ordered In0.5Al0.5P (space group P-4m2, No. 115) was studied in DFT-HSE06, where its volume of the unit cell (4 atoms) equals 91.64 Å³ and its volume per atom equals 22.91 Å³. ZrS2 (space group I41/amd) was studied in DFT-PBEsol, where its volume of the unit cell equals 275.9 Å³ and its number of formula units Z equals 4. Within GFN1-xTB (tight binding), Ga4SbAs3 (space group P-43m, No. 215) is found to have a volume of the unit cell of 202.6 Å³ and a number of formula units Z of 1. Within PBE0, Zn3Be2S2Se3 (space group R3m, No. 160) is found to have a volume of the unit cell (hexagonal axes, Z = 3) of 583.2 Å³ and a volume per atom of 19.44 Å³. Fe4ZrYSi4 (space group P4/mmm, No. 123) was studied in DFT-r2SCAN, where its volume of the unit cell equals 149.3 Å³ and its number of atoms in the cell equals 10. Within OFR2, Ta6PdPt (space group Pm-3) is found to have a volume of the unit cell of 136.0 Å³ and a number of atoms in the cell of 8. PdRh2Ir4Cr (space group P-4m2, No. 115) was studied in DFT-PBEsol, where its volume of the unit cell equals 109.0 Å³, its number of formula units Z equals 1 and its volume per atom equals 13.62 Å³. MoCrC2 (space group P63/mmc) was studied in PET-OMat-S (machine-learned potential), where its volume of the unit cell (Z = 2) equals 75.06 Å³.